Task: estimate the DFT-r2SCAN result for ScAl₄N₅ (space group I4/m).
Answer: cell volume (20 atoms) 178.9 Å³